First-principles data

Ag2HfAs2O6 (space group C2/m) by r²SCAN → elastic stiffness constant C46 6.7 GPa